Q: What does hybrid DFT (HSE06) give for Sr2CuTeO6 (I4/m)?
A: The conventional cell volume (20 atoms) is 250.8 Å³.

Q: What does hybrid DFT (HSE06) give for the magnesium zirconium nitride MgZrN2 (R-3m)?
A: The volume of the conventional unit cell (hexagonal axes, 12 atoms) is 136.4 Å³.